First-principles data

Sr2Zn(OH)6 (space group P21/c) was studied in hybrid DFT (HSE06), where its calculated minimum vertical gap between the valence and conduction bands equals 5.46 eV and its calculated band gap with SOC equals 5.46 eV.
SrYCuS3 (space group Cmcm) was studied in hybrid DFT (HSE06), where its calculated minimum vertical gap between the valence and conduction bands equals 2.48 eV and its calculated band gap with SOC equals 2.25 eV.
Within B3LYP, chalcopyrite CuAlS2 (space group I-42d) (on the r2SCAN structure) is found to have a calculated minimum vertical gap between the valence and conduction bands of 3.55 eV. As measured, CuAlS2 (I-42d) has a band gap of 3.4 eV.
TbZn3As3 (space group P63/mmc) was studied in hybrid DFT (HSE06) (remark: 4f levels left out), where its calculated minimum vertical gap between the valence and conduction bands equals 1.35 eV.